Calculated properties

Crystal	Space group	Functional	Fraction of electron scattering due to polar phonons in the pure crystal at 900 K [%]	Ratio of the maximum n-type power factor along the best axis to the worst-axis power factor at the same carrier concentration (AMSET, 900 K)	Peak n-type thermoelectric power factor S²σ at 900 K along the most favorable axis, from AMSET [μW/(cm K²)]	Electrical conductivity at an electron concentration of 10¹⁹ cm⁻³ and 900 K (AMSET) [S/cm]	Electron mobility at n = 10¹⁹ cm⁻³ and 900 K (AMSET) [cm² V⁻¹ s⁻¹]
CIPS (CuInP2S6)	Cc	AMSET without the carriers' screening of phonons (r²SCAN's bands fitted to HSE06's, with spin-orbit coupling)	93	3.1	4.3	20	12